DFT results

rutile SnO2, -3% (100) biaxial strain by HSE06 → calculated lowest direct band-gap energy E_dir 3.345 eV, hole conductivity effective mass (directional harmonic mean) 1.565 m_e, strain energy 20.81 meV/atom, mean biaxial stress (tension positive) -9.242 GPa [experimental value: unstrained SnO2 (P42/mnm): band gap 3.5 eV (approximate)]
InGa3P3Sb [P3m1], at 3 GPa by HSE06 → calculated lowest direct band-gap energy E_dir 0.384 eV
Ba2ZnF6 [P-3m1], +1.5% uniaxial strain along [0001] by LDA → calculated lowest direct band-gap energy E_dir 6.296 eV
Ce2N2Se [P-3m1], -1% biaxial strain in the (0001) plane by DD-r2SCANH → calculated lowest direct band-gap energy E_dir 1.747 eV
Cu2O [Pn-3m], +4.5% shear strain between [110] and [001] by HSE06 → calculated lowest direct band-gap energy E_dir 1.912 eV, strain energy 1.088 meV/atom, shear stress σs 0.601 GPa [experimental value: unstrained Cu2O (cuprite, Pn-3m): band gap 2.17 eV]
rhombohedral Li2ZrCl6 [R-3] by optB88-vdW → calculated lowest direct band-gap energy E_dir 3.501 eV
tetragonal Ba2Sc2O5 [P4/mmm] by HSE06 → calculated lowest direct band-gap energy E_dir 2.957 eV
monoclinic C10H8As3O6V [C2] by LDA → calculated lowest direct band-gap energy E_dir 1.724 eV
trigonal Lu2O2Se [P-3m1] by HISS+SOC → calculated lowest direct band-gap energy E_dir 3.383 eV
monoclinic RuO4 [C2/c], +1% (001) biaxial strain by HSE06+D3 → calculated lowest direct band-gap energy E_dir 3.937 eV, strain energy -0.085 meV/atom, mean biaxial stress (tension positive) 0.206 GPa
cooperite (PtS) by r²SCAN → calculated lowest direct band-gap energy E_dir 0.695 eV [experimental value: optical gap 0.8 eV (tetragonal, B17, polycrystal)]
monoclinic HfZrI4Cl2 [C2], (001)-plane biaxial strain: +2%, cell clamped out of plane by r²SCAN (remark: doubtful: the gap is so narrow that the bands may be crossed or inverted) → calculated lowest direct band-gap energy E_dir 0.218 eV
SrO2 [Pnma] by TASK → calculated lowest direct band-gap energy E_dir 4.662 eV
orthorhombic RbNa2H3 [Immm] by DD-PBE0 → calculated lowest direct band-gap energy E_dir 5.649 eV
orthorhombic SrAl2S2Se2 [Cccm], same cell size and shape as SrGa2S2Se2 by HSE12 → calculated lowest direct band-gap energy E_dir 4.640 eV
zinc-blende MgO by DD-r2SCANH → calculated lowest direct band-gap energy E_dir 7.093 eV [experimental value: MgO (Fm-3m): band gap 7.8 eV (direct)]
monoclinic Cs2Cd2SSe2 [C2/m], +2% (100) biaxial strain by GW (G₀W₀@r2SCAN) → calculated lowest direct band-gap energy E_dir 2.653 eV
SrH2F4 [Fddd], on the lattice of CaH2F4 by DD-RSH-CAM → calculated lowest direct band-gap energy E_dir 14.65 eV
cubic AsF3 [Fm-3m] by GW (G₀W₀@PBE) → calculated lowest direct band-gap energy E_dir 3.530 eV
trigonal SrCa2Sb2 [P-3m1], same cell size and shape as SrCa2As2 by HSE06 → calculated lowest direct band-gap energy E_dir 2.308 eV
monoclinic Ag2HgGeS3Te [Cm], -1.5% (001) biaxial strain by GW (G₀W₀@r2SCAN) → calculated lowest direct band-gap energy E_dir 0.867 eV
monoclinic La3BiS3 [C2/m] by HSE06 → calculated lowest direct band-gap energy E_dir 1.526 eV
tetragonal CdSn2O3 [P4mm] by M06-SX → calculated lowest direct band-gap energy E_dir 1.418 eV
orthorhombic Sc2InYN4 [Cmmm] by HSE06 → calculated lowest direct band-gap energy E_dir 1.840 eV
tetragonal Pb2TiSnO6 [P4mm] by r²SCAN → calculated lowest direct band-gap energy E_dir 2.415 eV
orthorhombic SrVNO2 [Ima2], same cell size and shape as SrNbNO2 by DD-RSH-CAM+SOC → calculated lowest direct band-gap energy E_dir 3.578 eV
monoclinic Si4Ge3Sn [Pm] by HSEsol+SOC → calculated lowest direct band-gap energy E_dir 0.386 eV
MgGeP2 [P-4m2], -0.5% uniaxial strain along [100] by HSE06 → calculated lowest direct band-gap energy E_dir 1.110 eV, strain energy 0.203 meV/atom, uniaxial stress (+ tensile, − compressive) -0.598 GPa [experimental value: unstrained MgGeP2 (sphalerite, F-43m): band gap 2.0 eV]
monoclinic InGaAl4As4P2 [Cm], same cell size and shape as InGaAl4Sb4P2 by HSE06 → calculated lowest direct band-gap energy E_dir 1.017 eV, median of the optical transition energies 4.412 eV
rhombohedral GaBP2 [R3m], (10-10)-plane biaxial strain: +1.5%, cell clamped out of plane by mBJ → calculated lowest direct band-gap energy E_dir 1.842 eV
tetragonal CsNa2TaS4(100) surface [I-42m], 3.6 Å slab by HSE06 → calculated lowest direct band-gap energy E_dir 3.232 eV
AuAsS [Pca21] by r2SCAN+D3(BJ) → calculated lowest direct band-gap energy E_dir 0.893 eV